Calculated properties

## Pd7SiAl8 in Fd-3m, far pair
PBEsol results
remark: doubtful
defect–defect interaction energy (negative if attractive): 0.441 eV